DFT results

formula & space group & system & functional & result \\
\hline
Cu3Ca2Sb & No. 166 & - & PBEsol & mean density of states in a window of roughly ±0.2 eV centred on EF 0.475 states/eV per atom; G_VRH 32.65 GPa; VRH Young's modulus 84.73 GPa; elastic tensor component C11 123.5 GPa; elastic tensor component C12 46.47 GPa; elastic tensor component C13 50.14 GPa \\
NiCu2Ir2 & No. 166 & - & PBEsol & mean density of states in a window of roughly ±0.2 eV centred on EF 0.919 states/eV per atom; maximum atom-resolved spin moment 0.068 μ_B \\
TiC (titanium carbide) & No. 187 & on the lattice of WC & WC & mean density of states in a window of roughly ±0.2 eV centred on EF 0.222 states/eV per atom; mean carrier speed at the Fermi energy 2.798 10⁵ m/s \\
PtMgAs & No. 216 & - & HSE03+SOC & mean density of states in a window of roughly ±0.2 eV centred on EF 0.370 states/eV per atom; mean carrier speed at the Fermi energy 7.634 10⁵ m/s; G_VRH 26.69 GPa; VRH Young's modulus 74.10 GPa; elastic tensor component C11 140.4 GPa; elastic tensor component C12 95.26 GPa \\